DFT results

formula	symmetry	functional	mixing enthalpy with respect to Cm Ga3P2Sb and Cm In3P2Sb [meV/atom]
In5GaP4Sb2	Cm	GGA-PBEsol	6.096